DFT results

When MoWS<sub>3</sub>Te (Pm) is calculated with rev-vdW-DF2, the conventional cell volume (12 atoms) is 239.8 Å³. When NiCoFeMn (P4mm) is calculated with PBEsol, the volume of the conventional unit cell is 41.38 Å³ and the number of formula units Z is 1. We ran PBEsol on Bi<sub>2</sub>InTe<sub>4</sub> (Pbam) and found that its conventional cell volume is 450.1 Å³ and its number of formula units Z is 2. When InLi (Pm-3m) is calculated with MACE-MPA-0 (machine-learned potential), the unit-cell volume is 39.08 Å³ and the number of formula units Z is 1. We ran PET-OMat-S (machine-learned potential) on Pb2GeSi5 (Cm) and found that its unit-cell volume is 404.9 Å³ and its number of atoms in the cell is 16. When Zn<sub>4</sub>TeSe<sub>3</sub> (I4mm) is calculated with r2SCAN+rVV10, the unit cell volume is 380.9 Å³, the number of formula units Z is 2 and the volume per atom is 23.81 Å³. We ran r2SCAN on BeNi<sub>3</sub>Hf<sub>2</sub> (P6<sub>3</sub>/mmc) and found that its volume of the unit cell is 157.7 Å³ and its number of atoms in the cell is 12. We ran r2SCAN+rVV10 on Dy<sub>2</sub>AsS (Pmmn) and found that its conventional cell volume is 179.3 Å³ and its number of atoms in the cell is 8.